First-principles data

- (CH7N4)(N2SO2F5) [P-1]: r²SCAN+rVV10 shear modulus μ 8 GPa, Young's modulus E 20 GPa
- BaSrMgAsP [Cmc21]: r²SCAN+rVV10 shear modulus μ 28.0 GPa, Young's modulus E 69.3 GPa, lateral contraction ratio ν 0.24, density 4.03 g cm⁻³, bulk modulus B 43.1 GPa, universal anisotropic index 0.42
- Sc5Zr4TiCo5Ni5As10 [R3m, rhombohedral]: DFT-r2SCAN shear modulus μ 81 GPa, Young's modulus E 204 GPa
- BaSrAu2 [Amm2, orthorhombic]: DFT-r2SCAN shear modulus μ 15.9 GPa, Young's modulus E 41.9 GPa, lateral contraction ratio ν 0.31, density 8.12 g cm⁻³, bulk modulus B 37.4 GPa, universal anisotropic index 0.24